Q: What does r2SCAN give for AgCl$_{3}$H$_{4}$N (space group P$\bar{4}$m2)?
A: The interband ε2 (3 eV) is 0.12 and the interband ε2 (5 eV) is 0.04.

Q: What does GW (G0W0@r2SCAN) give for Zn3GaAlSe6 (space group R3)?
A: The calculated least direct gap is 3.02 eV, the quasiparticle weight at valence top is 0.78, the quasiparticle weight at conduction bottom is 0.80, the calculated band gap with spin-orbit coupling is 2.94 eV and the calculated least direct gap with spin-orbit coupling is 2.94 eV.